| formula | symmetry | system | functional | remark | result | experiment |
|---|---|---|---|---|---|---|
| Au4SnP10 | R3m | - | r²SCAN | - | distance to the convex hull 1 meV/atom; crystal binding energy relative to isolated atoms 3.52 eV per atom; DOS(E_F) 0.03 per eV per atom; bare linear specific-heat coefficient γ_b 0.9 mJ/(mol K²); crystal density 6.88 g/cm³; ΔE_f with SOC -0.140 eV per atom | - |
| Sr8Ag2N | C2/m, no. 12 | - | r2SCAN+rVV10 | - | distance to the convex hull 58 meV/atom; crystal binding energy relative to isolated atoms 2.66 eV per atom; DOS(E_F) 0.56 per eV per atom; bare linear specific-heat coefficient γ_b 14.5 mJ/(mol K²); crystal density 3.53 g/cm³ | - |
| MgNb2B6 | P6/mmm | - | PBEsol+DMFT | - | γ 4.122 mJ/(mol K²) | - |
| Y2Rh6BC | Fm-3m, no. 225 | - | r²SCAN | - | C_v(50 K) 60 J/(mol K); C_v(100 K) 141 J/(mol K); C_v(200 K) 199 J/(mol K); C_v(298 K) 221 J/(mol K); C_v(600 K) 241 J/(mol K); C_v(1000 K) 246 J/(mol K) | - |
| KH2PO3S | Cm, no. 8 | - | r²SCAN | - | C_v(50 K) 33.6 J/(mol K); C_v(100 K) 63.2 J/(mol K); C_v(200 K) 95.2 J/(mol K); C_v(298 K) 117.6 J/(mol K); C_v(600 K) 156.0 J/(mol K); C_v(1000 K) 176.8 J/(mol K) | - |
| Rb2Hg2PdI4 | I4/mmm, no. 139 | - | r2SCAN+rVV10 | - | distance to the convex hull 102 meV/atom; crystal binding energy relative to isolated atoms 2.33 eV per atom; DOS(E_F) 0.15 per eV per atom; bare linear specific-heat coefficient γ_b 3.15 mJ/(mol K²); crystal density 6.22 g/cm³; ΔE_f with SOC -0.820 eV per atom | - |
| LiAc2PdO6 | P21/c | - | r²SCAN | - | distance to the convex hull 0.0 meV/atom; crystal binding energy relative to isolated atoms 5.36 eV per atom; DOS(E_F) 0.64 per eV per atom; bare linear specific-heat coefficient γ_b 15.0 mJ/(mol K²); crystal density 8.76 g/cm³; ΔE_f with SOC -2.383 eV per atom | - |
| Ti2VO4 | C2/m, no. 12 | - | harmonic phonons (r2SCAN+U, with PBEsol+U's Born charges) | - | ratio of upper to lower edge of the lowest phonon band gap (r2SCAN+U, 1 if no gap) 1; zero-point energy (r2SCAN+U) 68.3 meV/atom; lattice vibrational entropy at 298 K from r²SCAN+U harmonic phonons 114.8 J/(mol K); C_V at 298 K (harmonic, r²SCAN+U) 133.0 J/(mol K) | - |
| LaCoGe | I41md | - | PBEsol+DMFT | - | γ 6.183 mJ/(mol K²) | - |
| RhPt2Al3(110) slab | P4/mmm, no. 123 | 4.1 Å film | PBEsol+DMFT | - | γ 6.996 mJ/(mol K²) | - |
| Sr2MgZn3In4 | P-4m2, no. 115 | - | r²SCAN | - | distance to the convex hull 63 meV/atom; crystal binding energy relative to isolated atoms 2.30 eV per atom; DOS(E_F) 0.40 per eV per atom; bare linear specific-heat coefficient γ_b 9.4 mJ/(mol K²); crystal density 5.76 g/cm³ | - |
| GeNb2GaSb2 | P-4m2 | - | PBEsol+DMFT | - | γ 5.154 mJ/(mol K²) | - |
| Nb2MoCr | P4/mmm, no. 123 | - | r²SCAN | - | distance to the convex hull 114 meV/atom; crystal binding energy relative to isolated atoms 5.46 eV per atom; DOS(E_F) 0.79 per eV per atom; bare linear specific-heat coefficient γ_b 7.48 mJ/(mol K²); crystal density 8.71 g/cm³ | - |
| Sr2MgWO6 | I4/m | - | r2SCAN, harmonic | - | upper edge divided by lower edge of the lowest-frequency gap in the r2SCAN phonon spectrum (set to 1 without a gap) 1.15; r2SCAN-calculated energy of zero-point motion 62.2 meV/atom; S_vib(298 K, r2SCAN) 220 J/(mol K) | - |
| Ca3Hg2 | P4/mbm, no. 127 | - | r²SCAN | - | distance to the convex hull 0.0 meV/atom; crystal binding energy relative to isolated atoms 1.95 eV per atom; DOS(E_F) 0.72 per eV per atom; bare linear specific-heat coefficient γ_b 8.55 mJ/(mol K²); crystal density 5.74 g/cm³; ΔE_f with SOC -0.571 eV per atom | formation enthalpy = -239 kJ/mol (298 K, Knudsen effusion mass spectrometry) |
| ZrBr (zirconium monobromide) | R-3m, no. 166 | - | r2SCAN+rVV10 | - | distance to the convex hull 0.0 meV/atom; crystal binding energy relative to isolated atoms 4.91 eV per atom; DOS(E_F) 0.16 per eV per atom; bare linear specific-heat coefficient γ_b 0.74 mJ/(mol K²); crystal density 5.66 g/cm³ | - |
| Fe2AlGe | P4/mmm | - | PBEsol+DMFT | - | γ 13.196 mJ/(mol K²) | - |
| PrNi2B2C | I4/mmm, no. 139 | element: Ni | r2SCAN, harmonic | - | upper edge divided by lower edge of the lowest-frequency gap in the r2SCAN phonon spectrum (set to 1 without a gap) 1.25; r2SCAN-calculated energy of zero-point motion 68.3 meV/atom; S_vib(298 K, r2SCAN) 124.2 J/(mol K); Ni phonon band center from r2SCAN 197 cm⁻¹; ⟨F⟩_Ni (r²SCAN) 148 N/m; RMS displacement of Ni along one axis at 0 K (r2SCAN) 0.0404 angstrom | - |
| CuSbS | Pmn21 | - | r²SCAN | - | distance to the convex hull 105 meV/atom; crystal binding energy relative to isolated atoms 3.27 eV per atom; DOS(E_F) 0.35 per eV per atom; bare linear specific-heat coefficient γ_b 2.43 mJ/(mol K²); crystal density 6.12 g/cm³; ΔE_f with SOC -0.135 eV per atom | - |
| Sc2CuGa3 | Fmmm, no. 69 | - | r²SCAN | - | distance to the convex hull 27 meV/atom; crystal binding energy relative to isolated atoms 4.01 eV per atom; DOS(E_F) 0.60 per eV per atom; bare linear specific-heat coefficient γ_b 8.52 mJ/(mol K²); crystal density 5.90 g/cm³ | - |
| cotunnite (lead chloride) (PbCl2) | Pnma, no. 62 | - | GGA-PBEsol | - | lowest optical phonon frequency at Γ (imaginary shown as negative) 24.16 cm⁻¹; average linear thermal expansion coefficient at room temperature 25.82 10⁻⁶/K; Grüneisen γ(300 K) 1.359; heat capacity at constant pressure (300 K) 74.88 J/(mol K); S at 298.15 K 133.74 J/(mol K) | linear thermal expansion coefficient = 31 10⁻⁶/K (293 to 393 K), heat capacity = 77.1 J/(mol K) (C23, 298.15 K), standard entropy = 32.5 cal/(mol K) (single crystal, 298 K, emf cell measurements) |
| NaAu4Ga2 | P2_1/c, no. 14 | - | r²SCAN | - | distance to the convex hull 0.0 meV/atom; crystal binding energy relative to isolated atoms 3.22 eV per atom; DOS(E_F) 0.20 per eV per atom; bare linear specific-heat coefficient γ_b 3.36 mJ/(mol K²); crystal density 12.31 g/cm³; ΔE_f with SOC -0.305 eV per atom | - |
| MnWB | P4/mbm | - | PBEsol+DMFT | - | γ 12.009 mJ/(mol K²) | - |
| FeB2 (iron diboride) | - | film, in (10-10) orientation,, about 10 Å thick, with Ru for the outermost Fe | PBEsol+DMFT | - | γ 3.087 mJ/(mol K²) | - |
| Zr5VAu2 | P-4m2 | - | PBEsol+DMFT | not the ground state | γ 44.616 mJ/(mol K²) | - |
| AuSb2As2 | C2/m, no. 12 | - | r2SCAN+rVV10 | - | distance to the convex hull 100 meV/atom; crystal binding energy relative to isolated atoms 3.04 eV per atom; DOS(E_F) 0.30 per eV per atom; bare linear specific-heat coefficient γ_b 3.60 mJ/(mol K²); crystal density 8.32 g/cm³; ΔE_f with SOC 0.067 eV per atom | - |
| Heusler Ru2FeSi | - | - | r²SCAN | - | distance to the convex hull 0.0 meV/atom; crystal binding energy relative to isolated atoms 5.94 eV per atom; DOS(E_F) 0.51 per eV per atom; bare linear specific-heat coefficient γ_b 4.84 mJ/(mol K²); crystal density 9.38 g/cm³ | - |
| MgPtCu2 | P4/mmm, no. 123 | - | r²SCAN | - | distance to the convex hull 60 meV/atom; crystal binding energy relative to isolated atoms 4.19 eV per atom; DOS(E_F) 0.20 per eV per atom; bare linear specific-heat coefficient γ_b 1.84 mJ/(mol K²); crystal density 10.62 g/cm³; ΔE_f with SOC -0.379 eV per atom | - |
| Rb2PtAs2 | Cmcm | - | a learned potential, harmonic, at constant volume, on a structure that the potential relaxed and DFT didn't | - | harmonic heat capacity at 298 K by a learned potential 121.0 J/(mol K) | - |
| Mg4AgPt3Sb4 | P-43m | - | r²SCAN | - | average linear thermal expansion coefficient at room temperature 12.52 10⁻⁶/K; Grüneisen γ(300 K) 1.822; heat capacity at constant pressure (300 K) 293.0 J/(mol K); S at 298.15 K 438.7 J/(mol K) | - |
| Ba4IrAu | C2/c, no. 15 | - | r2SCAN+rVV10 | - | distance to the convex hull 43 meV/atom; crystal binding energy relative to isolated atoms 3.73 eV per atom; DOS(E_F) 0.55 per eV per atom; bare linear specific-heat coefficient γ_b 7.74 mJ/(mol K²); crystal density 5.91 g/cm³; ΔE_f with SOC -0.315 eV per atom | - |
| Nb3CoC4 | Pm-3m | - | PBEsol+DMFT | - | γ 12.224 mJ/(mol K²) | - |